DFT-HSE06 predicts that Co3Nb (P63mc, #186) has a spin moment per Nb atom of 0.44 μB and a spin moment per Co atom of 2.14 μB.

vdW-DF3-opt2 gives hexagonal Laves phase Fe2Nb a spin moment per Nb atom of 0.10 μB and a spin moment per Fe atom of 1.05 μB.